Calculated properties

r²SCAN predicts that CrBe12 (I4/mmm) has a Cr atomic magnetic moment μ(Cr) of 2.37 μ_B.
r2SCAN with HSE06 band edges gives a N_O center in tetragonal Sr2MgWO6 (4e position (0, 0, 0.26), grown under conditions most conducive to this defect) (remark: further charges may be stable) a defect formation energy at the valence band maximum (q = +3) of -1.30 eV, a defect formation energy at the valence band maximum (q = +2) of -0.72 eV, a defect formation energy at the valence band maximum (q = +1) of 0.78 eV, a defect formation energy at the valence band maximum (q = 0) of 2.24 eV and a defect formation energy at the valence band maximum (q = -1) of 3.87 eV.